* SrCeO3 (P3m1): MACE-MPA-0+D3(BJ) (machine-learned potential) unit cell volume (5 atoms) 76.58 Å³